Calculated properties

Magnéli phase V3O5 in #13 | HSE06 hybrid DFT | E (HSE06) 255 GPa | shear modulus calculated with the HSE06 hybrid functional 98 GPa | volumetric elastic modulus 215.4 GPa; vs measured: bulk modulus = 269 GPa (single crystal, isothermal, linear PV fit, diamond anvil cell XRD)